First-principles data

GeSbTe3 in R3m by vdW-DF3-opt1 => N(E) within ~0.2 eV of E_F 0.584 states/eV per atom
NiZn2Ga in P63/mmc, #194 by revTPSS => N(E) within ~0.2 eV of E_F 0.259 states/eV per atom